Computed values

ilmenite-type sodium niobate by a symmetry test for piezoelectricity -> highest thin-film figure of merit for energy harvesting (e31,f²/ε) 0.0 GPa, hydrostatic piezoelectric strain constant 0.0 pC/N, largest shear piezoelectric strain constant 0.0 pC/N, maximum thickness-shear electromechanical coupling coefficient k² 0.0 %